Simulation summary

Q: What does DFT-r2SCAN give for ordered Mg₀.₅Hg₀.₅SiP₂ [I4̄, tetragonal]?
A: The heat capacity Cv at 50 K is 18.8 J/(mol K), the heat capacity Cv at 100 K is 40.4 J/(mol K), the heat capacity Cv at 200 K is 70.4 J/(mol K), the heat capacity Cv at 298 K is 84.0 J/(mol K), the heat capacity Cv at 600 K is 95.2 J/(mol K) and the heat capacity Cv at 1000 K is 98.0 J/(mol K).

Task: estimate the DFT-r2SCAN result for Cu14ZnGe [Amm2].
Answer: energy above the hull (EAH) 25 meV atom⁻¹, cohesive energy Ec 3.74 eV per atom, density of states at the Fermi level 0.32 per eV per atom, band-structure Sommerfeld coefficient γ_band 12.0 mJ/(mol K²) and D_calc 9.04 g/cm3

Q: What does r2SCAN+rVV10 give for a-Zr₀.₆Ba₀.₄O₁.₆ (remark: a learned potential made the glass)?
A: The vibrational entropy at 300 K is 2.87 k_B per atom and the ZPE is 58.0 meV atom⁻¹.

Q: What does DFT-PBEsol give for pyrite-type ruthenium disulphide (RuS2) [Pa3̄, cubic] (pressurized to 6 GPa)?
A: The lowest zone-centre optic mode frequency (negative when imaginary) is 185.1 cm⁻¹, the mean coefficient of linear thermal expansion at T = 300 K is 4.984 ppm/K, the average Grüneisen parameter at 300 K is 1.417, the Cp at 300 K is 61.05 J/(mol K) and the absolute entropy at 298.15 K is 53.25 J/(mol K).
In the lab, RuS2 (Pa-3) at ambient pressure shows a heat capacity of 14.861 cal/(mol K) (298 K). In the lab, RuS2 (pyrite type, Pa-3) at ambient pressure shows a standard entropy of 54.4 J/(mol K) (298 K).

Q: What does DFT-r2SCAN give for YMgPt [P6̄2m, hexagonal]?
A: The energy above the hull (EAH) is 7 meV atom⁻¹, the cohesive energy Ec is 4.85 eV per atom, the density of states at the Fermi level is 0.78 per eV per atom, the band-structure Sommerfeld coefficient γ_band is 5.55 mJ/(mol K²), the D_calc is 8.04 g/cm3 and the energy of formation including the spin-orbit interaction is -0.995 eV per atom.

Task: estimate the DFT-r2SCAN result for BaPbGeO4 [P212121].
Answer: S_vib(50 K) 27.3 J/(mol K), S_vib(100 K) 70.0 J/(mol K), S_vib(200 K) 140.7 J/(mol K), S_vib(298 K) 193.9 J/(mol K), S_vib(600 K) 301.7 J/(mol K) and S_vib(1000 K) 387.1 J/(mol K)

Q: What does PET-MAD, harmonic, at constant volume, on a structure that the potential relaxed and DFT didn't give for Nb₇C₂ [Pmn2₁, orthorhombic]?
A: The harmonic phonon heat capacity at 298 K calculated with a machine-learned potential is 192.6 J/(mol K).

Q: What does PBEsol+DMFT give for Ta₃Ti₂W [Cmmm, orthorhombic]?
A: The Sommerfeld coefficient γ is 19.086 mJ/(mol K²).

Task: estimate the DFT-r2SCAN result for YHf₂Ga₂ [P4/mbm, tetragonal].
Answer: energy above the hull (EAH) 169 meV atom⁻¹, cohesive energy Ec 4.92 eV per atom, density of states at the Fermi level 0.74 per eV per atom, band-structure Sommerfeld coefficient γ_band 8.75 mJ/(mol K²), D_calc 9.42 g/cm3 and energy of formation including the spin-orbit interaction -0.417 eV per atom

Q: What does DFT-r2SCAN give for Ni₂VGa [P4/mmm, tetragonal]?
A: The energy above the hull (EAH) is 55 meV atom⁻¹, the cohesive energy Ec is 4.47 eV per atom, the density of states at the Fermi level is 0.48 per eV per atom, the band-structure Sommerfeld coefficient γ_band is 4.56 mJ/(mol K²) and the D_calc is 8.21 g/cm3.

Q: What does DFT-r2SCAN give for V₁₂PtAl₃ [Pmmm, orthorhombic]?
A: The energy above the hull (EAH) is 65 meV atom⁻¹, the cohesive energy Ec is 4.80 eV per atom, the density of states at the Fermi level is 1.09 per eV per atom, the band-structure Sommerfeld coefficient γ_band is 41.1 mJ/(mol K²), the D_calc is 6.72 g/cm3 and the energy of formation including the spin-orbit interaction is -0.276 eV per atom.

Task: estimate the PBEsol+DMFT result for GdCo2Ge2 [I4/mmm] (+4.5% shear strain between [001] and [100]).
Answer: Sommerfeld coefficient γ 9.305 mJ/(mol K²)